DFT results

Formula & Theory & TO phonon wavenumber at the Brillouin zone centre [cm^-1] & lab value \\
\hline
rock salt NaI & r2SCAN-L & 115 & zone-centre TO phonon 117 cm⁻¹ (infrared reflectivity oscillator fit) \\
rock salt EuSe & vdW-DF2 & 118 & zone-centre TO phonon 130 cm⁻¹ (cubic, 4.2 K, Raman scattering) \\